First-principles data

At the DFT (r2SCAN) level, Cu2MgGeTe4 (space group No. 82) shows a cell volume of 454.9 Å³, a number of atoms in the cell of 16 and a volume per atom of 28.43 Å³. At the DFT (r2SCAN) level, Hf4RhPd (space group No. 65) shows a cell volume of 227.0 Å³, a number of atoms in the cell of 12 and a volume per atom of 18.92 Å³. At the DFT (r2SCAN) level, CuAu3Al2 (space group C2/m) shows a cell volume of 381.1 Å³ and a number of atoms in the cell of 24. According to DFT (PBEsol), Ta2Ti2GeSi (space group No. 99) has a volume of the unit cell of 93.24 Å³ and a number of formula units Z of 1. According to vdW-DF, Ag4SnSb (space group P4mm) has a cell volume of 139.1 Å³ and a number of formula units Z of 1. According to DFT-LDA, Tl2SiBrI5 (space group No. 107) has a conventional cell volume of 582.0 Å³, a number of atoms in the cell of 18 and a volume per atom of 32.33 Å³. According to DFT (PBEsol), InCl (space group No. 225) has a unit cell volume (Z = 4) of 245.8 Å³ and a volume per atom of 30.73 Å³. At the HSE06+D3(BJ) level, Bi2OS2 (space group C2/m) shows a unit cell volume of 436.6 Å³ and a number of atoms in the cell of 20. According to r2SCAN+rVV10, La2Cu (space group No. 140) has a cell volume of 336.1 Å³ and a number of atoms in the cell of 12. According to DFT (r2SCAN), Cu2AuIn4 (space group No. 166) has a unit cell volume (hexagonal axes) of 432.2 Å³, a number of formula units Z of 3 and a volume per atom of 20.58 Å³. At the PET-MAD-S 1.6 (machine-learned potential) level, In (space group Im-3m) shows a unit-cell volume of 52.85 Å³ and a number of atoms in the cell of 2. At the revPBE level, Ta (space group Fm-3m) shows a conventional cell volume of 76.37 Å³, a number of atoms in the cell of 4 and a volume per atom of 19.09 Å³. At the PET-OMAD-S+D3(BJ) (machine-learned potential) level, WMoO4 (space group No. 8) shows a unit cell volume of 134.3 Å³, a number of formula units Z of 2 and a volume per atom of 11.20 Å³. At the PET-MAD-S 1.6+D3(BJ) (machine-learned potential) level, Cs2RbAsF6 (space group Fm-3m) shows a cell volume V (40 atoms) of 825.8 Å³ and a volume per atom of 20.65 Å³. At the DFT (r2SCAN) level, ZnSi2P3 (space group No. 44) shows a conventional cell volume (12 atoms) of 224.2 Å³ and a volume per atom of 18.68 Å³. According to DFT (PBEsol), HfCoPd2 (space group No. 123) has a volume of the unit cell (Z = 1) of 57.96 Å³. At the r2SCAN+U level, CrTaO4 (space group No. 109) shows a cell volume V of 261.6 Å³ and a number of formula units Z of 4. According to rVV10, ZrVSe3Te (space group P3m1) has a unit cell volume of 149.9 Å³ and a number of atoms in the cell of 6. According to DFT (PBEsol), B2 NiMn (space group Pm-3m) has a cell volume V of 23.61 Å³, a number of formula units Z of 1 and a volume per atom of 11.80 Å³. At the DFT (r2SCAN) level, HfZrTi2O8 (space group No. 82) shows a unit cell volume (24 atoms) of 256.4 Å³. At the SevenNet-0 (machine-learned potential) level, CaGe2O5 (space group Pbam) shows a unit cell volume of 362.4 Å³, a number of formula units Z of 4 and a volume per atom of 11.32 Å³. According to r2SCAN+U, K2YPuO6 (space group No. 225) has a volume of the unit cell (40 atoms) of 611.2 Å³. According to PET-MAD-S 1.6+D3(BJ) (machine-learned potential), Sn3S4Se2 (space group No. 12) has a unit cell volume (Z = 2) of 432.9 Å³. According to AM05, SrZrN2 (space group No. 166) has a unit cell volume (hexagonal axes, Z = 3) of 172.3 Å³.